r2SCAN meta-GGA predicts that orthorhombic Al₂SnO₅ (Cmcm, #63) (remark: without LO-TO splitting) has a highest optical phonon frequency at Γ of 880 cm^-1.